{"compound": "ThAs2 (thorium diarsenide)", "space_group": "Pnma, #62", "system": "(210) surface", "method": "RPBE", "RPBE-calculated nitrogen adsorption energy ΔE_N* [eV]": 0.31}
{"compound": "S5SbSc7", "space_group": "Cmcm, #63", "system": "(130) surface", "method": "RPBE", "RPBE-calculated nitrogen adsorption energy ΔE_N* [eV]": -2.46}